GaNbVO6 in P42nm by r²SCAN+U -> rate of change of the band gap with pressure -1.2 meV/GPa, calculated slope of E_g versus the natural logarithm of volume 0.29 eV, calculated direct-gap volume deformation potential a_V 0.23 eV, relative change in magnetic moment per unit volumetric strain, (dM/M)/(dV/V) 0.51, bulk modulus 236 GPa
MgCdCr4Se8 in F-43m by r²SCAN+SOC -> orbital moment of Cr for a-axis magnetisation -0.004 μB
Cu3VS2Te2 in Cmm2 by PET-OMat-S (machine-learned potential) -> minimum optical phonon frequency ω_min at the Γ point (imaginary modes negative) 69.66 1/cm
Ba2Te3O8 in C2/c by r²SCAN+rVV10 and r²SCAN -> Fröhlich polaron constant α of conduction electrons 7.01, effective LO phonon energy ħω_LO 41 meV
LuGaB2O6 in R-3 by PBEsol+D3(BJ) -> calculated minimum direct energy gap 4.982 eV
Nb2RuAg in P4/mmm, on the lattice of Nb2RuNi by hybrid DFT (HSE06) -> minimum optical phonon frequency ω_min at the Γ point (imaginary modes negative) 166.7 1/cm
Ba2InSb3Te in Cm by DFT (r2SCAN) -> density ρ 5.75 g/cc, cohesive energy of the solid 3.27 eV per atom
BaSb2 in P6/mmm by r²SCAN+rVV10 -> density ρ 5.86 g/cc, ΔE vs. competing phases 119 meV per atom, cohesive energy of the solid 3.37 eV per atom, N(E_F) 0.58 per eV per atom
CsHgGa2Br8 in R-3 by r²SCAN+rVV10 shifted to the HSE06 gap -> zero-frequency electronic refractive index 1.99, optical dielectric constant 3.97, refractive index n (λ = 589 nm) 2.05, long-wavelength Δn 0.064, birefringence at 589 nm 0.014, direct absorption onset at α = 1 μm⁻¹ 1.05 eV
CsCl-type PrHg by DFT (r2SCAN) -> mean vibrational wavenumber of the Pr sublattice 83 1/cm, mean vibrational wavenumber of the Hg sublattice 52 1/cm
Zr4IrC2 in Cmcm by DFT (r2SCAN) -> Fermi-level density of states 0.34 per eV per atom
In2GeS in I-42d by r²SCAN+rVV10 -> highest principal lattice thermal conductivity (LTC) at 300 K from an r2SCAN phonon BTE calculation 8.62 W/m·K